Computed values

Task: estimate the r2SCAN result for Ba₃SrOs₂O₉ (P-3m1, no. 164).
Answer: net magnetic moment 0.00 μB/formula unit

Q: What does OFR2 give for D03 Fe₃Ga?
A: The net magnetic moment is 6.39 μB/formula unit.